Crystal	Space group	Functional	Result
La3Ge4	Cmcm	r2SCAN meta-GGA	conventional cell volume 724.4 Å³; number of formula units Z 4
YGaAl4N6	Cm	MACE-MPA-0 (machine-learned potential)	unit cell volume (24 atoms) 287.3 Å³; volume per atom 11.97 Å³
Ag3SbSe4	I-42m	r2SCAN+rVV10	unit-cell volume (Z = 2) 434.1 Å³
Ni2Sc2O7	Fd-3m	r2SCAN meta-GGA	cell volume V (Z = 8) 843.9 Å³